Computed values

crystal; symmetry; system; method; remark; result
AlPt4Sr2Ge3; P-4m2; -; DFT-r2SCAN; metallic, and in good metals electrons carry most of the heat; "bulk/shear modulus ratio 3.92; longitudinal sound velocity v_L 3.80 km s⁻¹; transverse elastic wave velocity v_t 1.66 km s⁻¹; average acoustic velocity 1.87 km s⁻¹; Θ_D 207 K; minimal lattice thermal conductivity (k_min) 0.55 W m-1 K-1"
ZnSrF4; Cmc21; -; DFT-r2SCAN; -; "maximum thickness-shear-mode (TSM) coupling coefficient k² 17.9 %; largest effective e_31 of a substrate-clamped film 1.07 C/m2; highest piezoelectric harvester figure of merit 9.3 GPa"
LiAl2Cr3O12C2; R-3; -; DFT-r2SCAN; -; theoretical band gap 2.7 eV
Ba3In2O5Se; P4/mmm; -; r2SCAN + SOC; The undoped crystal's own electrons and holes change the coefficient by 10 μV/K or more up to 10¹⁹ per cm³ at 900 K, and the second set's often at heavier doping and lower temperature too. Those values hang on the gap, and on giving electrons and holes the same relaxation time. r2SCAN usually makes a gap too narrow. HSE06 gives these bands a gap of 1.31 eV; "undoped electrical conductivity over relaxation time at 600 K 0.0022 ×10¹⁸ per Ω m s; undoped electrical conductivity over relaxation time at 900 K 0.051 ×10¹⁸ per Ω m s"
RuSnFeO6; P42nm; (110)-oriented surface, terminated by 3 O over Fe2Sn2Ru2O6; DFT-r2SCAN; -; work function φ 6.5 eV
Sc5Ni2Ru; I4/mcm; -; DFT-r2SCAN; -; density of states at the Fermi level 0.80 per eV per atom
Ca2Rh3Bi4; Fmmm; -; DFT-r2SCAN; -; "V_zz(Ca) 2.89 ×10²¹ V/m²; calcium electric field gradient (EFG) asymmetry parameter 0.28; magnitude of C_Q(Ca) 2.85 MHz; max. NQR freq. (Ca) 0.605 MHz; V_zz(Bi) -47.1 ×10²¹ V/m²; bismuth electric field gradient (EFG) asymmetry parameter 0.17"
CuLa3SiSe7; P63; F-on-Se substitution (F_Se), 6c site (0.11, 0.58, 0.73), most favorable growth conditions for this defect; r2SCAN+rVV10 with HSE06 band edges; -; "defect formation energy of the +1 charge state for E_F at the valence band edge 0.11 eV; defect formation energy of the -1 charge state for E_F at the valence band edge 3.58 eV"
Bi2CaBa3O9; Immm; -; DFT-r2SCAN; -; "V_zz(Ca) 0.71 ×10²¹ V/m²; calcium electric field gradient (EFG) asymmetry parameter 0.70; magnitude of C_Q(Ca) 0.701 MHz; max. NQR freq. (Ca) 0.142 MHz"
InK2CsCl6; R3; -; r2SCAN+rVV10; -; "m_e* in the ab plane 0.94 m0; electron effective mass along c 0.92 m0"
Ce4B4I5; C2/m; -; r2SCAN+rVV10; -; "first-neighbor distance r(B–B) 1.60 Å; minimum Ce–B interatomic distance 2.63 Å; minimum Ce–I interatomic distance 3.23 Å"
LaIO5; C2/c; -; DFT-r2SCAN; -; "minimum I–O interatomic distance 1.81 Å; minimum La–O interatomic distance 2.34 Å"